DFT results

calcite CaCO3 was studied in r2SCAN+rVV10, where its cell volume (hexagonal axes, Z = 6) equals 363.0 Å³.

VAu (Pmma, no. 51) was studied in HSE06, where its cell volume equals 60.19 Å³, its number of atoms in the cell equals 4 and its volume per atom equals 15.05 Å³.